Calculated properties

| Compound | Space group | Case | Theory | Result |
|---|---|---|---|---|
| tetragonal CaLa4Mg | P4/mmm | - | r²SCAN | log moment slope with log volume 2.20; hydrostatic bulk modulus 23.2 GPa |
| tetragonal lanthanum fluorosulfide (001)/cubic lutetium oxide (110) stack | - | - | r2SCAN+rVV10 | work of separation 0.88 J/m²; shortest distance across 2.13 Å; interface dipole 1.76 eV |
| FeCoGa | P-3m1 | - | r²SCAN | bulk modulus 156 GPa |
| monoclinic hafnium(IV) oxide | - | substitutional carbon on the oxygen site neighboring substitutional zirconium on the hafnium site | HSE | net spin moment (charge +4) 0 μB; net spin moment (charge +3) 1 μB; net spin moment (charge +1) 1 μB; net spin moment (charge -2) 0 μB |
| orthorhombic RhPdSn | Pnma | - | r2SCAN+DMFT at 600 K with a fixed double counting | magnetic ions' share of the states at the poorer edge of the gap by DMFT, taken as 0 if there is no gap or a wide band sets it 0.00 % |
| monoclinic La2CoRu2Ni | C2/m | - | PBEsol+DMFT | largest lasting moment of a d shell in the paramagnet 0.959 μB; largest instantaneous moment of a d shell 1.655 μB; mass enhancement of the quasiparticles 2.330 |
| Ca3PdPt6B2 | R-3m | - | r²SCAN | nearest neighbours (Pt–B) 2.17 Å; nearest neighbours (Pd–Pt) 2.78 Å; nearest neighbours (Ca–Pt) 3.13 Å; nearest neighbours (Ca–Pd) 3.22 Å |
| hexagonal Sc3Co2RuSn3 | P-62m | - | r²SCAN | elastic constant (C11) 192 GPa; elastic constant (C12) 90.6 GPa; elastic constant (C13) 72.9 GPa; elastic constant (C33) 130 GPa; elastic constant (C44) 69.8 GPa |
| triclinic C4H10I3NZr | P-1 | - | r2SCAN+rVV10 | elastic constant (C44) 4.2 GPa; elastic constant (C55) 6.1 GPa; elastic constant (C66) 6.2 GPa; elastic constant (C14) 0.6 GPa; elastic constant (C15) 0.4 GPa; elastic constant (C16) 2.2 GPa |
| epsilon-tantalum(III) nitride | P-62m | - | r²SCAN | root-mean-square Fermi velocity 7.48 10⁵ m/s; plasma frequency along a 3.26 eV; plasma frequency along b 3.26 eV; plasma frequency along c 3.21 eV |
| orthorhombic Mn3Fe13 | Amm2 | - | r2SCAN+DMFT at 600 K with a fixed double counting, paramagnetic, with an assumed rate for phonons | resistivity at 600 K by DMFT 74 μΩ cm; Seebeck coefficient at 600 K by DMFT -1.1 μV/K |
| HfNb3Zn | P4mm | - | r²SCAN | magnetic moment 0.00 μB per atom |
| tetragonal Ti2Ga2Al | P4/m | - | r²SCAN | mean Bader charge (Ti) 0.96 e; mean Bader charge (Ga) -1.04 e; mean Bader charge (Al) 0.16 e |
| tetragonal BaZnTiSe4 | P4/nbm | - | r2SCAN with spin–orbit coupling | undoped conductivity over relaxation time (900 K) 4.1e-05 ×10¹⁸ per Ω m s |
| rhombohedral GaAl2B2As5 | R3m | (11-20) face, thickness t = 7.5 Å | HSE | theoretical band gap 1.51 eV |
| tetragonal La2SnAs4 | P-4m2 | - | r2SCAN+rVV10 | formation energy -0.97 eV per atom |